First-principles data

1. F4FeLi [I-4]: LAK (remark: other calculations of this phase find no net moment) M_tot 5.00 μB per formula unit
2. Fe5CoPt4 [Cmmm]: mBEEF (remark: another spin order may be lower) M_tot 18.30 μB per formula unit
3. Mn4ScSi2 [P42/mnm]: r²SCAN M_tot 0.00 μB per formula unit
4. C7Th8 [Fm-3m]: r²SCAN M_tot 0.00 μB per formula unit
5. LuCrO3 [R-3c]: PBEsol M_tot 0.00 μB per formula unit
6. VW3Se8 [P-6m2]: r2SCAN+rVV10 M_tot 0.99 μB per formula unit
7. perovskite lanthanum tantalum oxynitride [Imma]: r2SCAN+rVV10 M_tot 0.00 μB per formula unit
8. Ac2PdHg [Fm-3m]: r²SCAN M_tot 0.00 μB per formula unit
9. FePS4 [C2/m]: r2SCAN+rVV10 (remark: other calculations of this phase find no net moment) M_tot 1.00 μB per formula unit
10. In5KS7 [P21/m]: r²SCAN M_tot 0.00 μB per formula unit
11. Al4Co5Ti [P4/mmm]: PBEsol M_tot 0.38 μB per formula unit
12. AsGeLaO6 [P312]: HSE06 M_tot 0.00 μB per formula unit